Calculated properties

Compound & Symmetry & Functional & Result \\
\hline
La8Ge3AsTe4 & R-3m & r²SCAN+rVV10 & Im ε_inter at ħω = 3 eV 9.1; Im ε_inter at ħω = 5 eV 9.2 \\
tetragonal AcRuOsSi2 & I-4m2, No. 119 & r2SCAN & Im ε_inter at ħω = 0.5 eV 14; Im ε_inter at ħω = 0.75 eV 20; Im ε_inter at ħω = 1 eV 25; Im ε_inter at ħω = 1.25 eV 18; Im ε_inter at ħω = 1.5 eV 11; Im ε_inter at ħω = 2 eV 13 \\
cubic CePt4In & F-43m, No. 216 & r2SCAN & Im ε_inter at ħω = 0.5 eV 83; Im ε_inter at ħω = 0.75 eV 62; Im ε_inter at ħω = 1 eV 40; Im ε_inter at ħω = 1.25 eV 27; Im ε_inter at ħω = 1.5 eV 36; Im ε_inter at ħω = 2 eV 27 \\
rhombohedral Sc4Ni2RhGa & R-3m, No. 166 & r2SCAN & Im ε_inter at ħω = 3 eV 11; Im ε_inter at ħω = 5 eV 10 \\
monoclinic Pt3Ga2Sn & P21/m, No. 11 & r2SCAN & Im ε_inter at ħω = 3 eV 12; Im ε_inter at ħω = 5 eV 8.2 \\
tetragonal Mn6NiPdN2 & P4/mmm, No. 123 & r2SCAN & Im ε_inter at ħω = 3 eV 14; Im ε_inter at ħω = 5 eV 7.9 \\
tetragonal Ti8NiPd3 & P4/mmm, No. 123 & r2SCAN & Im ε_inter at ħω = 0.5 eV 42; Im ε_inter at ħω = 0.75 eV 41; Im ε_inter at ħω = 1 eV 40; Im ε_inter at ħω = 1.25 eV 37; Im ε_inter at ħω = 1.5 eV 38; Im ε_inter at ħω = 2 eV 25 \\
tetragonal Nb2Ni2Ru & P4/mbm, No. 127 & r2SCAN & Im ε_inter at ħω = 0.5 eV 75; Im ε_inter at ħω = 0.75 eV 51; Im ε_inter at ħω = 1 eV 41; Im ε_inter at ħω = 1.25 eV 32; Im ε_inter at ħω = 1.5 eV 25; Im ε_inter at ħω = 2 eV 30 \\